compound  symmetry  case  theory  result
cubic ZrSi  Fm-3m  -  DFT (r2SCAN)  elastic constant C44 27.50 GPa; Poisson's ratio (Hill average) 0.312; longitudinal speed of sound in a polycrystal 6.031 km/s; transverse speed of sound in a polycrystal 3.154 km/s; elastic Debye temperature 388.8 K
monoclinic ordered K0.5Rb2.5AuBr2  C2/m  -  DFT (PBEsol)  mean electronic relative permittivity 2.971; long-wavelength refractive index (mean over directions) 1.724
monoclinic La4Ni3Pt3Mn2Si8  C2  -  DFT (PBEsol)  formation energy -0.90 eV per atom
BaAl2Si3O4N4  Cmc21  -  DFT (r2SCAN)  calculated least direct gap 4.04 eV
CrCo2Pd6  Fmmm  -  DFT (r2SCAN)  resistivity times mean free path along worst axis 12.5 ×10⁻¹⁶ Ω m²; spin polarisation of current 26 %
Ba2UO2N2  I4/mmm  -  DFT (r2SCAN)  electrons per atom (filled shells, O 2p) 5.0; band centre from the valence band top (filled shells, O 2p) -3.04 eV; electrons per atom (filled shells, N 2p) 3.9; band centre from the valence band top (filled shells, N 2p) -2.26 eV
Au0.254Pt0.746  Fm-3m  random alloy  DFT (r2SCAN)  mean nearest neighbour distances (Au–Au) 2.82 Å; mean nearest neighbour distances (Au–Pt) 2.83 Å; mean nearest neighbour distances (Pt–Pt) 2.81 Å
RbCoTiS3  P21/m  -  r2SCAN shifted to the HSE06 gap  refractive index at long wavelengths 3.08; electronic permittivity 9.51; refractive index at 589 nm 2.80; birefringence at long wavelengths 1.162; birefringence at 589 nm 0.651; onset of direct absorption at 1 per μm 1.00 eV